{"compound": "orthorhombic barium cerate", "space_group": "Pnma", "method": "HSE06", "high-frequency relative permittivity": 4.42, "refractive index n": 2.10, "refractive index anisotropy (Δn)": 0.019, "R (below E_g)": 0.126, "electronic polarisability [Å³ per formula unit]": 10.9}
{"compound": "Mg14ZnCoO16", "space_group": "Pmmm", "method": "HSE06", "high-frequency relative permittivity": 3.17, "refractive index n": 1.78, "refractive index anisotropy (Δn)": 0.013, "R (below E_g)": 0.079, "electronic polarisability [Å³ per formula unit]": 30.0}
{"compound": "stillwellite-type BaBAsO5", "method": "HSE06", "high-frequency relative permittivity": 2.83, "frequency of the lowest Γ-point optical mode [cm^-1]": 64, "wavenumber of the highest vibrational mode at the Brillouin zone center with TO–LO splitting [cm^-1]": 1134}
{"compound": "InGaSe3", "space_group": "Cmc21", "method": "r2SCAN and r2SCAN+rVV10", "high-frequency relative permittivity": 7.45, "ionic permittivity": 4.78, "refractive index n": 2.73, "refractive index anisotropy (Δn)": 0.331, "R (below E_g)": 0.215, "electronic polarisability [Å³ per formula unit]": 20.9}